1. P in P-3m1, sheet, 1 layer: rev-vdW-DF2 cleavage energy 0.3 J/m2
2. half-Heusler NbRuSb in F-43m, no. 216, Sb vacancy: DD-RSH-CAM (remark: further charges may be stable) transition level above valence band (+1/0) 0.55 eV, transition level below conduction band (+1/0) 0.28 eV, transition level above valence band (0/-1) 0.66 eV, transition level below conduction band (0/-1) 0.16 eV